DFT results

Crystal & Space group & Case & Functional & Remark & Calculated bandgap [eV] \\
\hline
Ba$_{5}$B$_{4}$TeO$_{14}$ & P4/mnc & - & HSE06 & - & 4.66 \\
ZnCaSrP$_{2}$ & Cmc2$_{1}$ & (100) surface plane, 8.2 Å thin film & HSE03 & - & 1.21 \\
CrFe3Te4 & P-43m & - & OFR2 & doubtful & 0.00 \\
GeNb$_{2}$C$_{2}$Sn & I-4m2 & - & PBEsol+DMFT & - & 0.00 \\
RuVNb$_{4}$ & P4/mmm & - & r²SCAN & - & 0.00 \\
Li2HfSe2S & Immm & - & HSE06 & - & 1.60 \\
ScPbO$_{2}$F & P4mm & - & HSE06 & - & 3.65 \\
Ta3NbTe8 & R-3m & - & HSE06+D3(BJ) & - & 0.00 \\
B$_{x}$Al$_{1-x}$N (x = 0.946) & P6$_{3}$/mmc & random solid solution & HSE06 & The cell didn't keep the structure that is given, since its atoms moved up to 1.0 Å from their sites, so its values are those of a distorted form & 5.15 \\
LuKO$_{2}$ & R-3m & - & HSE06 & - & 5.45 \\
WZrK$_{2}$N$_{4}$ & I-4 & - & HSE06 & - & 3.51 \\
IrSbSe & Pca21 & - & HSE06 & - & 1.55 \\
LuAg4 & I4/m & - & r²SCAN & - & 0.00 \\
Sr2FeO3S & P4/nmm & - & HSE06 & - & 0.00 \\
HgSnCs$_{2}$Br$_{6}$ & R-3 & (11-20) surface plane, 12.0 Å thin film & r²SCAN & - & 1.22 \\
InGaP2S8 & P222 & - & HSE06 & - & 3.64 \\
CdBeSeTe & Pmm2 & - & SG4 & - & 0.97 \\
YCo3O6 & C2/m & - & HSE06 & - & 4.16 \\
Li4GeV2SiO10 & P-4m2 & - & HSE06 & - & 3.83 \\